Calculated properties

ZrTiVO6 [Pca2_1]
functional: r2SCAN+U
remark: the magnetic order is undecided
magnetic moment per formula unit: 1.00 μB

TaWSi [Fmmm]
functional: r2SCAN
magnetic moment per formula unit: 0.00 μB